Computed values

Formula	Space group	Method	Result
Mg5Ag2In	I4/mcm	DFT (r2SCAN)	shortest Mg–Ag bond length 2.81 Å; shortest Mg–In bond length 3.05 Å
Hf6Ru5Rh	Immm	DFT (r2SCAN)	shortest Hf–Ru bond length 2.79 Å; shortest Hf–Rh bond length 2.81 Å